First-principles data

Q: What does PBEsol give for Sn3ZnS4 (R-3m)?
A: The unit cell volume (hexagonal axes, Z = 3) is 518.5 Å³.

Q: What does SevenNet-l3i5+D3(BJ) (machine-learned potential) give for Zn2Ga3AlO8 (zinc gallium aluminum oxide) (R-3m)?
A: The unit cell volume (hexagonal axes, 42 atoms) is 434.2 Å³ and the volume per atom is 10.34 Å³.

Q: What does vdW-DF2 give for CaW2O6 (calcium tungsten oxide) (P-31m) (remark: doubtful: it relaxed to a cell whose proportions differ from the given one's by over 8%)?
A: The unit cell volume (9 atoms) is 124.8 Å³.

Q: What does PBE give for In2Ga3AlP6 (indium gallium aluminum phosphide) (Cm)?
A: The unit cell volume is 542.4 Å³, the number of formula units Z is 2 and the volume per atom is 22.60 Å³.

Task: estimate the r²SCAN result for GeSi6C (P3m1).
Answer: unit cell volume (Z = 1) 143.8 Å³

Q: What does PBEsol give for BeCdGe2P4 (I-4)?
A: The unit cell volume is 313.9 Å³, the number of atoms in the cell is 16 and the volume per atom is 19.62 Å³.

Q: What does r²SCAN give for the Pd-In-Ga compound Pd2InGa (Cmmm)?
A: The unit cell volume is 128.0 Å³ and the number of formula units Z is 2.

Task: estimate the GFN1-xTB (tight binding) result for ordered InSb0.25As0.75 (Pmm2).
Answer: unit cell volume (8 atoms) 237.0 Å³

Task: estimate the HSE06+D3 result for AgGaTe2 (I-42d).
Answer: unit cell volume 467.5 Å³ and number of atoms in the cell 16

Task: estimate the LDA result for Cs2NaLiTe2 (cesium sodium lithium telluride) (P-4m2).
Answer: unit cell volume (6 atoms) 208.3 Å³ and volume per atom 34.72 Å³

Q: What does RPBE give for the Au-Cd-Pb compound AuCdPb8 (C222)?
A: The unit cell volume (Z = 2) is 659.4 Å³ and the volume per atom is 32.97 Å³.

Task: estimate the r²SCAN result for La2HfRuO6 (lanthanum hafnium ruthenium oxide) (P21/c).
Answer: unit cell volume (Z = 2) 265.2 Å³ and volume per atom 13.26 Å³